PrCo₂Ga (space group P2/m, monoclinic)
functional: r²SCAN
energy of formation: -0.11 eV/atom

amorphous Lu37Hf34Ti29 oxide
functional: r2SCAN+rVV10
remark: a learned potential made the glass; this method failed its lab check; its conductivities tend to be low
Allen-Feldman thermal conductivity (600 K): 0.899 W/(m K)

ScPt7P2 (space group I4/mmm)
functional: r²SCAN
mean interband ε2 from 800 to 2500 nm: 26

V6AuAs (space group Pm-3)
functional: r²SCAN
net moment: 0.00 μB/atom

CoNi₂Cu₂ (space group R-3m, rhombohedral), double counting: fixed, bands: pbesol, kelvin: 300
functional: PBEsol+DMFT at 300 K with a fixed double counting
magnetic ions' share of the states at the poorer edge of the gap by DMFT, taken as 0 if there is no gap or a wide band sets it: 0.00 %

Cu₃TaSe₄(100)/cubic LaAlO₃(100) heterointerface
functional: r2SCAN+rVV10 with HSE06 band edges
valence offset (film less substrate): 1.25 eV
conduction offset (film less substrate): -1.22 eV

CaScCu2Ga2 (space group P-3m1)
functional: PBEsol
density of states within about 0.2 eV of the Fermi level: 0.450 states/eV per atom
shear modulus (Hill average): 47.12 GPa
Young's modulus (Hill average): 116.0 GPa
elastic constant C11: 183.5 GPa
elastic constant C12: 54.77 GPa
elastic constant C13: 25.68 GPa

η-AuSn₄ (space group Ccce, orthorhombic), [001] axis strained uniaxially by -0.8%
functional: r²SCAN
density of states within about 0.2 eV of the Fermi level: 0.406 states/eV per atom
energy relative to the unstrained cell: 0.461 meV/atom
uniaxial stress, positive in tension: -0.621 GPa

YV₂Ir₂ (space group I4/mmm, tetragonal)
functional: r2SCAN+SOC
orbital moments (spins along c, V): -0.014 μB
orbital moments (spins along a, V): -0.016 μB

Ag₃Sn (space group Pmm2, orthorhombic)
functional: PBEsol
remark: doubtful: the k-mesh, or the interpolation on it, may be too coarse
density of states within about 0.2 eV of the Fermi level: 0.291 states/eV per atom

InSiTe₃ (space group C2/m, monoclinic), I_Te center, site multiplicity 4, Wyckoff letter i, coordinates 0.25, 0, 0.26
functional: DD-RSH-CAM
remark: further charges may be stable
transition level above valence band (+1/0): 1.19 eV
transition level below conduction band (+1/0): 0.03 eV

ordered Ba₀.₅Ca₀.₅Mg₃ (space group Amm2, orthorhombic)
functional: r²SCAN
unscreened plasma energy of free electrons: 3.38 eV
least unscreened plasma energy over polarisations: 3.33 eV
lowest plasmon: 9.55 eV
plasmonic quality −ε1/ε2 at 633 nm: 1.6
sunlight absorbed by an opaque piece: 23 %
daylight through a 10 nm film: 39 %